r²SCAN+rVV10 predicts that a film of LaOF(100) on AlInP2(100) [zincblende (110)] has a work of separation of 1.92 J m⁻², a smallest cross-interface atomic separation of 1.79 angstrom and an interfacial dipole of -3.01 eV.